Simulation summary

Within r²SCAN+rVV10, the (001) surface of C18H20N4NiO6 (P-1) (ending in H over H, C, H, N, 2 C, CH, 2 C and N) is found to have a surface energy of 0.29 J/m².
Within r²SCAN+rVV10, the CuBe2AlTe4(001) surface (No. 121) is found to have a surface energy of 0.69 J/m².